Calculated properties

crystal & space group & functional & remark & result \\
\hline
Ge3N2O3 & Cmcm & MACE-MPA-0+D3(BJ) (machine-learned potential) & - & volume of the unit cell 349.3 Å³; number of formula units Z 4; volume per atom 10.92 Å³ \\
CaCu2Si2 & I4/mmm & DFT (r2SCAN) & - & volume of the unit cell (Z = 2) 160.2 Å³ \\
tetragonal Mo2O3(AsO4)2 & P4/n & r2SCAN+rVV10 & - & volume of the unit cell (30 atoms) 439.5 Å³; volume per atom 14.65 Å³ \\
PdAg & Fd-3m & PET-MAD-S 1.6 (machine-learned potential) & - & volume of the unit cell 512.3 Å³; number of formula units Z 16 \\
SrTa2Ir2 & I4/mmm & DFT (r2SCAN) & - & volume of the unit cell 212.7 Å³; number of atoms in the cell 10; volume per atom 21.27 Å³ \\
trigonal BaMnSbO6 & P312 & r2SCAN+U & - & volume of the unit cell 133.3 Å³; number of atoms in the cell 9 \\
TiIrSn & F-43m & DFT (r2SCAN) & - & volume of the unit cell (Z = 4) 235.1 Å³ \\
tetragonal ZnGa2SiO6 & P4/mmm & DFT-PBEsol & - & volume of the unit cell 98.54 Å³; number of atoms in the cell 10 \\
SrCaS2 & P4/nmm & DFT (r2SCAN) & - & volume of the unit cell 203.5 Å³; number of formula units Z 2 \\
tetragonal TaMoO4 & I41md & PET-OMat-S (machine-learned potential) & doubtful: it relaxed to a cell whose proportions differ from the given one's by over 8% & volume of the unit cell (Z = 4) 298.7 Å³ \\
rhombohedral Ti3HfCN3 & R3m & DFT-PBE & - & volume of the unit cell (hexagonal axes, 24 atoms) 247.8 Å³; volume per atom 10.32 Å³ \\
monoclinic Cu2CrSnSe4 & Pm & DFT (r2SCAN) & - & volume of the unit cell 170.2 Å³; number of atoms in the cell 8; volume per atom 21.28 Å³ \\
Li3Y2USe6 & C2/m & DFT (r2SCAN) & - & volume of the unit cell (24 atoms) 571.0 Å³ \\
tetragonal Ba2CuGa3Al4 & P-4m2 & DFT (r2SCAN) & - & volume of the unit cell 221.1 Å³; number of atoms in the cell 10; volume per atom 22.11 Å³ \\
ZrVC2 & R-3m & DFT-PBEsol & - & volume of the unit cell (hexagonal axes, 12 atoms) 127.8 Å³ \\
trigonal Hg6SSeTe4 & P3m1 & DFT-PBEsol & - & volume of the unit cell (12 atoms) 383.5 Å³ \\
monoclinic Cd3ZnS2Te2 & Pm & DFT-PBE & - & volume of the unit cell 234.5 Å³; number of atoms in the cell 8; volume per atom 29.31 Å³ \\
cubic AgPb & Pm-3m & DFT-PBEsol & - & volume of the unit cell (2 atoms) 45.76 Å³ \\
tetragonal PbZrO3 (lead zirconate) & P4mm & PET-OMat-S (machine-learned potential) & - & volume of the unit cell 74.82 Å³; number of atoms in the cell 5 \\
orthorhombic Sc2Pd4GaSi & Amm2 & DFT (r2SCAN) & - & volume of the unit cell (Z = 2) 258.7 Å³ \\
CsRb2Cr2F9 & P63/mmc & PBE+U & - & volume of the unit cell (Z = 2) 513.2 Å³ \\
hexagonal CaCo3CuB & P6/mmm & PET-OMat-S (machine-learned potential) & - & volume of the unit cell 152.3 Å³; number of atoms in the cell 12 \\
InGaAl2N4 & Pm & DFT-PBE & - & volume of the unit cell 97.20 Å³; number of atoms in the cell 8 \\
tetragonal ScRuZn2 & I4/mmm & DFT (r2SCAN) & - & volume of the unit cell (8 atoms) 119.6 Å³; volume per atom 14.95 Å³ \\
rhombohedral Au2InSn & R3m & PET-OMat-S (machine-learned potential) & - & volume of the unit cell (hexagonal axes) 287.2 Å³; number of atoms in the cell 12 \\
monoclinic LaLuY2O6 & Pm & PET-OMAD-S (machine-learned potential) & doubtful: it relaxed to a cell whose proportions differ from the given one's by over 8% & volume of the unit cell 140.6 Å³; number of atoms in the cell 10; volume per atom 14.06 Å³ \\
Co4InGe6 & I-42m & DFT (r2SCAN) & - & volume of the unit cell (Z = 2) 327.6 Å³ \\
orthorhombic Pt2CuAl & Cmmm & r2SCAN+D3(BJ)-ATM & - & volume of the unit cell (8 atoms) 109.7 Å³ \\
Ba4CuAu & P2/m & r2SCAN+rVV10 & - & volume of the unit cell 239.9 Å³; number of atoms in the cell 6 \\
rock-salt yttrium arsenide & Fm-3m & DFT-PBE & - & volume of the unit cell 197.2 Å³; number of atoms in the cell 8; volume per atom 24.65 Å³ \\
rhombohedral AuCoS2 & R-3m & DFT-PBEsol & - & volume of the unit cell (hexagonal axes) 195.3 Å³; number of formula units Z 3; volume per atom 16.27 Å³ \\
orthorhombic PdSbSe & Pmn21 & BEEF-vdW & - & volume of the unit cell 141.2 Å³; number of atoms in the cell 6 \\